DFT results

## ZnInGaO4 (R3m), Ag on Zn's site
HSE06 results
zero-phonon transition energy for electron capture by the q = +1 defect: 2.05 eV
relaxation energy E_rel (electron capture, initial charge +1): 0.95 eV
average phonon energy for electron capture in charge state +1: 68 meV
lower bound on the HR factor for electron capture at charge +1: 13.9
classical energy barrier to non-radiative electron capture by the defect in charge state +1: 0.32 eV
PL peak position for radiative electron capture by the +1 charge state: 1.10 eV

## RhInSr₃O₆ (R-3c), tin at the indium position
r2SCAN with HSE06 band edges results
zero-phonon line energy E_ZPL for capture of a hole by the defect with charge 0: 2.29 eV
relaxation energy E_rel (hole capture, initial charge 0): 1.18 eV
average phonon energy for hole capture in charge state 0: 53 meV
Huang–Rhys factor S (lower bound, hole capture, q = 0): 22.2
classical hole capture barrier from the configuration coordinate diagram (initial charge 0): 0.26 eV
photoluminescence peak energy for radiative recombination of a valence-band hole with the defect in charge state 0: 1.10 eV

## Ba₂MgB₂O₆ (R-3m), barium vacancy
r2SCAN with HSE06 band edges results
remark: further charges may be stable
zero-phonon transition energy for electron capture by the q = -1 defect: 5.12 eV
relaxation energy E_rel (electron capture, initial charge -1): 1.12 eV
average phonon energy for electron capture in charge state -1: 80 meV
lower bound on the HR factor for electron capture at charge -1: 14.0
classical energy barrier to non-radiative electron capture by the defect in charge state -1: 3.56 eV
PL peak position for radiative electron capture by the -1 charge state: 4.00 eV

## BaSi₆N₈ (Imm2), phosphorus at the nitrogen position, Wyck. 4c, x/a = 0.22, y/b = 0, z/c = 0.54
r2SCAN with HSE06 band edges results
remark: further charges may be stable
zero-phonon transition energy for electron capture by the q = +1 defect: 3.47 eV
relaxation energy E_rel (electron capture, initial charge +1): 0.60 eV
average phonon energy for electron capture in charge state +1: 78 meV
lower bound on the HR factor for electron capture at charge +1: 7.7
PL peak position for radiative electron capture by the +1 charge state: 2.87 eV

## spurrite Ca₅Si₂O₁₁C, nitrogen at the oxygen position, 4e site (0.26, 0.7, 0.21)
r2SCAN with HSE06 band edges results
remark: further charges may be stable
zero-phonon transition energy for electron capture by the q = 0 defect: 4.30 eV
relaxation energy E_rel (electron capture, initial charge 0): 1.51 eV
average phonon energy for electron capture in charge state 0: 86 meV
lower bound on the HR factor for electron capture at charge 0: 17.6
PL peak position for radiative electron capture by the 0 charge state: 2.79 eV

## alpha-Si3N4 (P31c), Y on Si's site, site 6c at 0.08 0.51 0
r2SCAN with HSE06 band edges results
zero-phonon transition energy for electron capture by the q = 0 defect: 4.36 eV
relaxation energy E_rel (electron capture, initial charge 0): 1.57 eV
PL peak position for radiative electron capture by the 0 charge state: 2.80 eV
photoluminescence linewidth at 300 K for recombination of a conduction-band electron with the defect in charge state 0: 0.83 eV

## ceria (CeO₂), oxygen self-interstitial
r2SCAN with HSE06 band edges results
remark: further charges may be stable
zero-phonon line energy E_ZPL for capture of a hole by the defect with charge -2: 1.87 eV
relaxation energy E_rel (hole capture, initial charge -2): 0.56 eV
average phonon energy for hole capture in charge state -2: 42 meV
Huang–Rhys factor S (lower bound, hole capture, q = -2): 13.4
photoluminescence peak energy for radiative recombination of a valence-band hole with the defect in charge state -2: 1.31 eV

## cuspidine (Ca₄Si₂O₇F₂), aluminum at the silicon position, 4e site (0.23, 0.19, 0.63)
r2SCAN with HSE06 band edges results
zero-phonon transition energy for electron capture by the q = 0 defect: 5.11 eV
relaxation energy E_rel (electron capture, initial charge 0): 1.46 eV
average phonon energy for electron capture in charge state 0: 61 meV
lower bound on the HR factor for electron capture at charge 0: 24.1
classical energy barrier to non-radiative electron capture by the defect in charge state 0: 2.28 eV
PL peak position for radiative electron capture by the 0 charge state: 3.65 eV

## M-Ta₃LiO₈, chlorine at the oxygen position, 8f (0.15, 0.05, 0.06)
r2SCAN with HSE06 band edges results
zero-phonon line energy E_ZPL for capture of a hole by the defect with charge 0: 4.53 eV
relaxation energy E_rel (hole capture, initial charge 0): 0.73 eV
average phonon energy for hole capture in charge state 0: 80 meV
Huang–Rhys factor S (lower bound, hole capture, q = 0): 9.0
classical hole capture barrier from the configuration coordinate diagram (initial charge 0): 4.99 eV
photoluminescence peak energy for radiative recombination of a valence-band hole with the defect in charge state 0: 3.81 eV

## NH₄CsF₂ (Pnma), holmium at the cesium position
r2SCAN with HSE06 band edges results
remark: further charges may be stable
zero-phonon line energy E_ZPL for capture of a hole by the defect with charge +1: 5.59 eV
relaxation energy E_rel (hole capture, initial charge +1): 4.36 eV
average phonon energy for hole capture in charge state +1: 135 meV
classical hole capture barrier from the configuration coordinate diagram (initial charge +1): 0.09 eV

## 2H-CuScO2 (P63/mmc), interstitial Sc
r2SCAN with HSE06 band edges results
remark: further charges may be stable
zero-phonon line energy E_ZPL for capture of a hole by the defect with charge +2: 1.93 eV
relaxation energy E_rel (hole capture, initial charge +2): 0.61 eV
average phonon energy for hole capture in charge state +2: 54 meV
classical hole capture barrier from the configuration coordinate diagram (initial charge +2): 0.72 eV
photoluminescence peak energy for radiative recombination of a valence-band hole with the defect in charge state +2: 1.32 eV
photoluminescence linewidth at 300 K for recombination of a valence-band hole with the defect in charge state +2: 0.48 eV

## PtP₂O₆ (Pmna), oxygen vacancy, Wyckoff site 8i, x = 0.11, y = 0.26, z = 0.83
r2SCAN with HSE06 band edges results
remark: further charges may be stable
zero-phonon line energy E_ZPL for capture of a hole by the defect with charge -1: 3.15 eV
relaxation energy E_rel (hole capture, initial charge -1): 1.36 eV
average phonon energy for hole capture in charge state -1: 67 meV
Huang–Rhys factor S (lower bound, hole capture, q = -1): 20.4
classical hole capture barrier from the configuration coordinate diagram (initial charge -1): 0.59 eV
photoluminescence peak energy for radiative recombination of a valence-band hole with the defect in charge state -1: 1.79 eV

## orthorhombic BeSiN2 (Pna21), Fe on Be's site
r2SCAN with HSE06 band edges results
zero-phonon transition energy for electron capture by the q = +1 defect: 3.79 eV
relaxation energy E_rel (electron capture, initial charge +1): 0.57 eV
average phonon energy for electron capture in charge state +1: 106 meV
lower bound on the HR factor for electron capture at charge +1: 5.4
classical energy barrier to non-radiative electron capture by the defect in charge state +1: 4.52 eV
PL peak position for radiative electron capture by the +1 charge state: 3.21 eV

## Sn₂CaF₆ (P-1), indium at the tin position, Wyckoff site 2i, x = 0.49, y = 0.24, z = 0.13
r2SCAN+rVV10 with HSE06 band edges results
zero-phonon transition energy for electron capture by the q = 0 defect: 2.53 eV
relaxation energy E_rel (electron capture, initial charge 0): 1.23 eV
average phonon energy for electron capture in charge state 0: 38 meV
lower bound on the HR factor for electron capture at charge 0: 32.4
classical energy barrier to non-radiative electron capture by the defect in charge state 0: 0.35 eV
PL peak position for radiative electron capture by the 0 charge state: 1.30 eV

## rock-salt BaSe (Fm-3m), O on Se's site
r2SCAN+rVV10 with HSE06 band edges results
zero-phonon transition energy for electron capture by the q = +1 defect: 2.63 eV
relaxation energy E_rel (electron capture, initial charge +1): 0.63 eV
average phonon energy for electron capture in charge state +1: 14 meV
lower bound on the HR factor for electron capture at charge +1: 45.0
classical energy barrier to non-radiative electron capture by the defect in charge state +1: 1.58 eV
PL peak position for radiative electron capture by the +1 charge state: 2.00 eV

## fluorite CaF₂, calcium vacancy
HSE06 results
zero-phonon transition energy for electron capture by the q = -1 defect: 7.56 eV
relaxation energy E_rel (electron capture, initial charge -1): 3.59 eV
average phonon energy for electron capture in charge state -1: 52 meV
lower bound on the HR factor for electron capture at charge -1: 68.8
classical energy barrier to non-radiative electron capture by the defect in charge state -1: 1.10 eV
PL peak position for radiative electron capture by the -1 charge state: 3.97 eV

## LaB₃O₆ (C2/c), carbon at the oxygen position, 8f (0.1, 0.31, 0.99)
r2SCAN with HSE06 band edges results
zero-phonon line energy E_ZPL for capture of a hole by the defect with charge -2: 4.06 eV
relaxation energy E_rel (hole capture, initial charge -2): 1.09 eV
average phonon energy for hole capture in charge state -2: 112 meV
Huang–Rhys factor S (lower bound, hole capture, q = -2): 9.7
classical hole capture barrier from the configuration coordinate diagram (initial charge -2): 2.01 eV
photoluminescence peak energy for radiative recombination of a valence-band hole with the defect in charge state -2: 2.96 eV

## Sr4As2O (I4/mmm), As vacancy
r2SCAN+rVV10 with HSE06 band edges results
remark: further charges may be stable
zero-phonon transition energy for electron capture by the q = +2 defect: 0.92 eV
relaxation energy E_rel (electron capture, initial charge +2): 0.44 eV
average phonon energy for electron capture in charge state +2: 26 meV
lower bound on the HR factor for electron capture at charge +2: 17.2
classical energy barrier to non-radiative electron capture by the defect in charge state +2: 0.13 eV
PL peak position for radiative electron capture by the +2 charge state: 0.48 eV

## Rb2NaAl6F21 (C2), Nd on Na's site
r2SCAN with HSE06 band edges results
remark: further charges may be stable; By its imaginary polar vibration the perfect crystal would distort at 0 K, and these numbers are for the undistorted form
zero-phonon line energy E_ZPL for capture of a hole by the defect with charge +1: 7.80 eV
relaxation energy E_rel (hole capture, initial charge +1): 1.48 eV
average phonon energy for hole capture in charge state +1: 60 meV
Huang–Rhys factor S (lower bound, hole capture, q = +1): 24.7
classical hole capture barrier from the configuration coordinate diagram (initial charge +1): 6.77 eV
photoluminescence peak energy for radiative recombination of a valence-band hole with the defect in charge state +1: 6.32 eV

## TiBaO₃ (Amm2), carbon at the oxygen position, 4e site (0.5, 0.24, 0.27)
r2SCAN with HSE06 band edges results
remark: By its imaginary polar vibration the perfect crystal would distort at 0 K, and these numbers are for the undistorted form
zero-phonon line energy E_ZPL for capture of a hole by the defect with charge -2: 2.58 eV
relaxation energy E_rel (hole capture, initial charge -2): 0.80 eV
average phonon energy for hole capture in charge state -2: 64 meV
Huang–Rhys factor S (lower bound, hole capture, q = -2): 12.5
classical hole capture barrier from the configuration coordinate diagram (initial charge -2): 1.00 eV
photoluminescence peak energy for radiative recombination of a valence-band hole with the defect in charge state -2: 1.79 eV

## Hf₇Ca₂O₁₆ (R-3), vanadium at the hafnium position, site 3a: 0 0 0
r2SCAN with HSE06 band edges results
remark: further charges may be stable
zero-phonon line energy E_ZPL for capture of a hole by the defect with charge -1: 3.23 eV
relaxation energy E_rel (hole capture, initial charge -1): 0.96 eV
average phonon energy for hole capture in charge state -1: 77 meV
Huang–Rhys factor S (lower bound, hole capture, q = -1): 12.6
classical hole capture barrier from the configuration coordinate diagram (initial charge -1): 1.34 eV
photoluminescence peak energy for radiative recombination of a valence-band hole with the defect in charge state -1: 2.27 eV

## BeGeN2 (I-42d), N vacancy
r2SCAN with HSE06 band edges results
zero-phonon line energy E_ZPL for capture of a hole by the defect with charge 0: 3.13 eV
relaxation energy E_rel (hole capture, initial charge 0): 0.66 eV
average phonon energy for hole capture in charge state 0: 70 meV
Huang–Rhys factor S (lower bound, hole capture, q = 0): 9.5
classical hole capture barrier from the configuration coordinate diagram (initial charge 0): 2.29 eV
photoluminescence peak energy for radiative recombination of a valence-band hole with the defect in charge state 0: 2.47 eV

## AlGa₃N₄ (Cm), nitrogen vacancy, site 2a: 0.44 0 0.77
r2SCAN with HSE06 band edges results
zero-phonon line energy E_ZPL for capture of a hole by the defect with charge 0: 3.12 eV
relaxation energy E_rel (hole capture, initial charge 0): 0.67 eV
average phonon energy for hole capture in charge state 0: 51 meV
Huang–Rhys factor S (lower bound, hole capture, q = 0): 13.2
classical hole capture barrier from the configuration coordinate diagram (initial charge 0): 2.21 eV
photoluminescence peak energy for radiative recombination of a valence-band hole with the defect in charge state 0: 2.44 eV

## altaite (PbTe), antisite tellurium on the lead sublattice
r2SCAN+rVV10 with HSE06 band edges results
remark: further charges may be stable
zero-phonon line energy E_ZPL for capture of a hole by the defect with charge 0: 0.60 eV
relaxation energy E_rel (hole capture, initial charge 0): 0.44 eV
average phonon energy for hole capture in charge state 0: 6 meV
Huang–Rhys factor S (lower bound, hole capture, q = 0): 76.1
classical hole capture barrier from the configuration coordinate diagram (initial charge 0): 0.02 eV